Task: estimate the BEEF-vdW result for trigonal Hf3ZrIn2C2 [P-3m1] (P-3m1 configuration, 0% heteroatomic pairs) (remark: doubtful: it includes the strain energy of another functional's geometry).
Answer: energy relative to the P3m1 order 0.946 meV/atom

Q: What does DFT-HSE06 give for hexagonal Ti3VC2P2 [P-6m2] (P-6m2 configuration, 15% heteroatomic pairs) (remark: doubtful: it includes the strain energy of another functional's geometry)?
A: The energy relative to the P3m1 order is 5.391 meV/atom.